DFT results

- AuS2Br in C222_1: r2SCAN+rVV10 layer ionisation energy 6.26 eV, layer electron affinity 4.96 eV, layer thickness between outermost nuclei 3.08 Å, layer spacing in the crystal 5.87 Å, shortest contact between layers 3.64 Å